DFT results

KCd2AlS4 (I-42m)
functional: r2SCAN
cell volume V: 391.6 Å³
number of atoms in the cell: 16

Al5As4Sb (Cm)
functional: PBE+D3
cell volume V (20 atoms): 492.2 Å³
volume per atom: 24.61 Å³

HgSe (P3221)
functional: PBE
cell volume V: 180.9 Å³
number of atoms in the cell: 6

ScHfIr2 (Cmmm)
functional: rev-vdW-DF2
cell volume V: 135.3 Å³
number of atoms in the cell: 8
volume per atom: 16.92 Å³

La6BiSbSe6 (Cm)
functional: PBEsol
cell volume V (28 atoms): 982.6 Å³

RbAgS (P4/nmm)
functional: PET-MAD-S 1.6 (machine-learned potential)
cell volume V (6 atoms): 153.6 Å³

LiC (Immm)
functional: r2SCAN
cell volume V (Z = 4): 92.79 Å³
volume per atom: 11.60 Å³

CdSb2PbO6 (R3)
functional: r2SCAN
cell volume V (hexagonal axes): 498.3 Å³
number of formula units Z: 3

CaSb3O4Br3 (I4mm)
functional: r2SCAN+rVV10
cell volume V (Z = 2): 420.2 Å³

Sc3As2 (Pnma)
functional: r2SCAN
cell volume V (20 atoms): 409.0 Å³

NaY2C (P-3m1)
functional: r2SCAN
cell volume V: 211.8 Å³
number of formula units Z: 2

Zr2TiVSi4 (Pmm2)
functional: PET-OMat-S (machine-learned potential)
cell volume V (8 atoms): 130.4 Å³

Ca2CdZnSe2S2 (C2)
functional: PBEsol
cell volume V (16 atoms): 435.4 Å³
volume per atom: 27.21 Å³

AgNbO3 (Pm-3m)
functional: PET-OMat-S (machine-learned potential)
cell volume V: 65.09 Å³
number of formula units Z: 1

MgMo3Se4 (P1)
functional: r2SCAN
cell volume V: 327.4 Å³
number of atoms in the cell: 16

BaSrSn3O8 (Cm)
functional: PBEsol
cell volume V: 403.6 Å³
number of atoms in the cell: 26

C4H10CdN6OS2 (P2/c)
functional: r2SCAN+rVV10
cell volume V (48 atoms): 537.1 Å³

Ga2AlAs2Sb (P3m1)
functional: WC
cell volume V (Z = 2): 303.2 Å³

YNiAs (P-6m2)
functional: PBEsol
cell volume V: 53.27 Å³
number of formula units Z: 1

Cd3HgSSe3 (Amm2)
functional: MACE-MPA-0 (machine-learned potential)
cell volume V: 471.4 Å³
number of atoms in the cell: 16

Hf4Pd2AgAu5 (I4mm)
functional: r2SCAN
cell volume V: 428.4 Å³
number of formula units Z: 2
volume per atom: 17.85 Å³

BaSrHfZrO6 (F-43m)
functional: r2SCAN
cell volume V: 577.2 Å³
number of formula units Z: 4

Ca3Ti2O7 (Pbcn)
functional: r2SCAN
cell volume V (Z = 4): 572.2 Å³

RuAuZnSn (F-43m)
functional: HSEsol
cell volume V (Z = 4): 253.1 Å³

BiPtTe (P3m1)
functional: r2SCAN+D4
cell volume V (Z = 1): 77.91 Å³

GeZrO4 (Pmn21)
functional: SevenNet-l3i5 (machine-learned potential)
cell volume V: 138.3 Å³
number of atoms in the cell: 12

In (I4/mmm)
functional: SCAN
cell volume V (2 atoms): 52.14 Å³
volume per atom: 26.07 Å³

Sc8FeAg2 (C2/m)
functional: r2SCAN
cell volume V (Z = 2): 466.6 Å³

MoPt3 (P63/mmc)
functional: vdW-DF-C09
cell volume V: 120.3 Å³
number of atoms in the cell: 8

GaMoSbSe5 (P1)
functional: r2SCAN+rVV10
cell volume V (64 atoms): 1635 Å³
volume per atom: 25.55 Å³

Zn3CdS4 (P-43m)
functional: Stillinger-Weber (force field)
cell volume V: 168.6 Å³
number of formula units Z: 1

Zr2Te2BrCl (Pmn21)
functional: r2SCAN+rVV10
cell volume V: 658.6 Å³
number of formula units Z: 4